At the r²SCAN+rVV10 level, F-43m SiC(110) on I-42d ZnSnAs2(110) shows a work of separation of 1.66 J/m², a shortest distance across of 2.07 Å and an interface dipole of 0.307 eV.
According to r²SCAN+rVV10, a K₂S(110)/InP(110) stack has a work of separation of 0.649 J/m², a shortest distance across of 2.58 Å and an interface dipole of -2.35 eV.